We ran r2SCAN+rVV10 on K<sub>8</sub>Hg<sub>3</sub>CdTe<sub>4</sub> (Pm-3m, No. 221) and found that its volume of the conventional unit cell is 552.6 Å³ and its number of atoms in the cell is 16. We ran r2SCAN+rVV10 on Sc<sub>2</sub>CoSn<sub>6</sub> (Cmmm, No. 65) and found that its volume of the unit cell (Z = 2) is 395.6 Å³. We ran PET-OMat-S (machine-learned potential) on Nb<sub>2</sub>MnCo<sub>3</sub> (P6<sub>3</sub>/mmc, No. 194) and found that its volume of the unit cell is 154.3 Å³, its number of formula units Z is 2 and its volume per atom is 12.86 Å³. We ran r2SCAN+rVV10 on Ba<sub>11</sub>Sb<sub>10</sub> (Immm, No. 71) and found that its unit cell volume is 3296 Å³ and its number of formula units Z is 4. When Mn<sub>3</sub>Co<sub>2</sub> (R-3m, No. 166) is calculated with r2SCAN, the conventional cell volume (hexagonal axes) is 184.9 Å³ and the number of formula units Z is 3. When KPH<sub>4</sub> (Cmcm, No. 63) is calculated with r2SCAN, the unit-cell volume (24 atoms) is 408.7 Å³. When LiCuF6 (C2/c) is calculated with r2SCAN, the unit-cell volume is 381.1 Å³ and the number of formula units Z is 4. We ran PBEsol on UOs2 (P63/mmc) and found that its cell volume V (12 atoms) is 204.5 Å³. When Sr2MgIn2N4 (C2/c) is calculated with r2SCAN, the conventional cell volume (Z = 4) is 590.4 Å³ and the volume per atom is 16.40 Å³. We ran r2SCAN on VPd<sub>5</sub> (P4/mmm, No. 123) and found that its unit-cell volume is 175.9 Å³ and its number of formula units Z is 2. When Al<sub>3</sub>AsSb<sub>2</sub> (P3m1, No. 156) is calculated with PET-OMAD-S (machine-learned potential), the unit cell volume (Z = 1) is 161.9 Å³ and the volume per atom is 26.98 Å³. We ran PBEsol on Hf<sub>2</sub>PdSb<sub>3</sub> (P-4m2, No. 115) and found that its volume of the unit cell (6 atoms) is 128.9 Å³. When orthorhombic copper germanium selenide is calculated with r2SCAN, the volume of the conventional unit cell (Z = 2) is 259.0 Å³. We ran r2SCAN on Ga<sub>3</sub>O<sub>3</sub>(PO<sub>4</sub>) (R3m, No. 160) and found that its unit-cell volume (hexagonal axes) is 364.7 Å³ and its number of atoms in the cell is 33. When monoclinic Cu2GeS3 (Cc) is calculated with HSE06, the conventional cell volume is 447.3 Å³ and the number of atoms in the cell is 24. When titanium orthosilicate (Cmmm, No. 65) is calculated with PBEsol, the unit cell volume is 109.2 Å³ and the number of formula units Z is 2.